DFT results

| compound | space group | functional | remark | result |
|---|---|---|---|---|
| AlBa₃P₃ | Cmce, orthorhombic | r²SCAN+SOC | The undoped crystal's own electrons and holes change the coefficient by 10 μV/K or more up to 10¹⁸ per cm³ at 900 K, and the second set's often at heavier doping and lower temperature too. Those values hang on the gap, and on giving electrons and holes the same relaxation time. r2SCAN usually makes a gap too narrow. HSE06 gives these bands a gap of 1.31 eV | undoped Seebeck coefficient α at 600 K (scattering rate ∝ DOS) -654 μV/K; undoped Seebeck coefficient α at 900 K (scattering rate ∝ DOS) -473 μV/K |
| InSb-I | - | HSE06+SOC | - | undoped Seebeck coefficient α at room temperature (scattering rate ∝ DOS) -154 μV/K; undoped Seebeck coefficient α at 600 K (scattering rate ∝ DOS) -69 μV/K; undoped Seebeck coefficient α at 900 K (scattering rate ∝ DOS) -48 μV/K |
| ScBiAg₂S₄ | P2/m, monoclinic | r²SCAN+SOC | The undoped crystal's own electrons and holes change the coefficient by 10 μV/K or more up to 10¹⁸ per cm³ at 900 K, and the second set's often at heavier doping and lower temperature too. Those values hang on the gap, and on giving electrons and holes the same relaxation time. r2SCAN usually makes a gap too narrow. HSE06 gives these bands a gap of 1.15 eV | undoped Seebeck coefficient α at 600 K (scattering rate ∝ DOS) 524 μV/K; undoped Seebeck coefficient α at 900 K (scattering rate ∝ DOS) 365 μV/K |
| PdZnBi₂O₆ | R3, rhombohedral | HSE06+SOC | - | undoped Seebeck coefficient α at 900 K (scattering rate ∝ DOS) -968 μV/K |